Simulation summary

According to CHGNet 0.3.0+D3(BJ) (machine-learned potential), C$_{20}$H$_{14}$F$_4$O$_4$ in P$\bar{1}$ (at p = 1 GPa) (remark: without LO-TO splitting) has a highest optical phonon frequency at Γ of 3416 cm-1.

According to GGA-PBEsol, LaCrCl$_2$F$_4$ in I4/mmm has a mean atomic volume of 22.4 Å3/atom.

At the r²SCAN level, Sc$_4$PtAu$_3$ in Pmmm shows an occupation n_3d per Sc atom of 1.8, an occupied Sc 3d band centre relative to E$_F$ of -2.61 eV, an occupation n_5d per Pt atom of 9.0, an occupied Pt 5d band centre relative to E$_F$ of -3.69 eV, an occupation n_5d per Au atom of 9.6 and an occupied Au 5d band centre relative to E$_F$ of -5.26 eV.

At the r²SCAN level, Ca$_2$PdF$_6$ in Cmce (at a temperature of 600 K) shows a force from third-order IFCs as % of that from second-order IFCs at classical thermal displacements of 28, a percentage contribution of four-phonon processes to the scattering of heat-carrying phonons of 12 and a percentage of lattice thermal conductivity from wave-like tunnelling of 28.